Computed values

Crystal, Functional, Remark, Φ_Bn [eV], Φ_Bp [eV]
Hf5Ga3/GaN(0001) metal-semiconductor junction, r²SCAN with HSE06 band edges, this method failed its lab check, 0.66, 2.49